DFT results

[PBEsol+DMFT] NiS2 (space group R-3m): Sommerfeld coefficient γ = 4.866 mJ/(mol K²)
[r2SCAN+rVV10] Ni2TaTeSe2 (space group P21/m): energy above the hull (EAH) = 20 meV/atom, crystal binding energy relative to isolated atoms = 4.88 eV atom⁻¹, total DOS at the Fermi energy = 0.43 per eV per atom, bare linear specific-heat coefficient γb = 6.12 mJ/(mol K²), crystal density = 7.68 g/cm^3, SOC-corrected formation energy = -0.536 eV atom⁻¹
[r2SCAN meta-GGA] AlRuLa3 (space group P-1): energy above the hull (EAH) = 89 meV/atom, crystal binding energy relative to isolated atoms = 4.64 eV atom⁻¹, total DOS at the Fermi energy = 0.60 per eV per atom, bare linear specific-heat coefficient γb = 7.05 mJ/(mol K²), crystal density = 6.28 g/cm^3
[PBEsol+DMFT] InPd4 (space group Imma): Sommerfeld coefficient γ = 6.305 mJ/(mol K²)
[r2SCAN meta-GGA] ScNi2Al (space group Fm-3m): vibrational entropy at 50 K = 8.0 J/(mol K), vibrational entropy at 100 K = 32.4 J/(mol K), vibrational entropy at 200 K = 80.4 J/(mol K), vibrational entropy at 298 K = 115.6 J/(mol K), vibrational entropy at 600 K = 182.0 J/(mol K), vibrational entropy at 1000 K = 232.4 J/(mol K)
[r2SCAN meta-GGA] In2Ni6N (space group Fm-3m): energy above the hull (EAH) = 16 meV/atom, crystal binding energy relative to isolated atoms = 4.28 eV atom⁻¹, total DOS at the Fermi energy = 0.47 per eV per atom, bare linear specific-heat coefficient γb = 9.99 mJ/(mol K²), crystal density = 9.27 g/cm^3
[r2SCAN meta-GGA] hexagonal YO3H3 (space group P63/m): heat capacity at constant volume (50 K) = 11.2 J/(mol K), heat capacity at constant volume (100 K) = 38.5 J/(mol K), heat capacity at constant volume (200 K) = 83.3 J/(mol K), heat capacity at constant volume (298 K) = 108.5 J/(mol K), heat capacity at constant volume (600 K) = 136.5 J/(mol K), heat capacity at constant volume (1000 K) = 147.7 J/(mol K)
[r2SCAN meta-GGA] Nb6Ta5Ti (space group Immm): energy above the hull (EAH) = 26 meV/atom, crystal binding energy relative to isolated atoms = 6.90 eV atom⁻¹, total DOS at the Fermi energy = 1.47 per eV per atom, bare linear specific-heat coefficient γb = 41.8 mJ/(mol K²), crystal density = 11.64 g/cm^3, SOC-corrected formation energy = 0.018 eV atom⁻¹
[r2SCAN meta-GGA] Zr2V4Ga3N3 (space group C2/c): energy above the hull (EAH) = 0.0 meV/atom, crystal binding energy relative to isolated atoms = 5.49 eV atom⁻¹, total DOS at the Fermi energy = 0.45 per eV per atom, bare linear specific-heat coefficient γb = 12.6 mJ/(mol K²), crystal density = 6.90 g/cm^3
[r2SCAN+rVV10] NbTe2 (space group P-6m2): energy above the hull (EAH) = 0.0 meV/atom, crystal binding energy relative to isolated atoms = 4.47 eV atom⁻¹, total DOS at the Fermi energy = 0.43 per eV per atom, bare linear specific-heat coefficient γb = 3.00 mJ/(mol K²), crystal density = 7.01 g/cm^3, SOC-corrected formation energy = -0.539 eV atom⁻¹; vs observed: NbTe2 (C2/m): Sommerfeld coefficient 3 mJ/(mol K²); NbTe2 (hexagonal): density 7.6 g/cm³ (298 K)
[r2SCAN+rVV10] YKGeS4 (space group P21): vibrational entropy at 50 K = 25.2 J/(mol K), vibrational entropy at 100 K = 75.6 J/(mol K), vibrational entropy at 200 K = 161.0 J/(mol K), vibrational entropy at 298 K = 221.2 J/(mol K), vibrational entropy at 600 K = 337.4 J/(mol K), vibrational entropy at 1000 K = 424.9 J/(mol K)
[r2SCAN meta-GGA] Ag3In with Ni on 2 of 15 Ag sites: volume change relative to the constituent elements = -6.74 %, formation energy relative to the pure elements = -0.0177 eV/atom, signed distance to the convex hull of competing phases (negative if stable) = 0.056 eV/atom
[r2SCAN+rVV10] TcHg2O4 (space group I-42m): energy above the hull (EAH) = 72 meV/atom, crystal binding energy relative to isolated atoms = 3.79 eV atom⁻¹, total DOS at the Fermi energy = 0.11 per eV per atom, bare linear specific-heat coefficient γb = 1.89 mJ/(mol K²), crystal density = 8.16 g/cm^3, SOC-corrected formation energy = -0.991 eV atom⁻¹
[r2SCAN+rVV10] Zr2PS2 (space group R-3m): energy above the hull (EAH) = 36 meV/atom, crystal binding energy relative to isolated atoms = 6.01 eV atom⁻¹, total DOS at the Fermi energy = 0.34 per eV per atom, bare linear specific-heat coefficient γb = 4.05 mJ/(mol K²), crystal density = 4.40 g/cm^3
[r2SCAN meta-GGA] Au5Cu3 (space group Cmmm): energy above the hull (EAH) = 15 meV/atom, crystal binding energy relative to isolated atoms = 3.63 eV atom⁻¹, total DOS at the Fermi energy = 0.28 per eV per atom, bare linear specific-heat coefficient γb = 5.28 mJ/(mol K²), crystal density = 15.87 g/cm^3, SOC-corrected formation energy = -0.046 eV atom⁻¹
[r2SCAN meta-GGA] Zn4Cu2Y3 (space group C2/m): energy above the hull (EAH) = 22 meV/atom, crystal binding energy relative to isolated atoms = 3.25 eV atom⁻¹, total DOS at the Fermi energy = 0.78 per eV per atom, bare linear specific-heat coefficient γb = 16.65 mJ/(mol K²), crystal density = 6.24 g/cm^3